Calculated properties

KIn2NpI6 [R3]; r2SCAN+rVV10 shifted to the HSE06 gap; refractive index at 589 nm (across c) 2.13; refractive index at 589 nm (along c) 2.11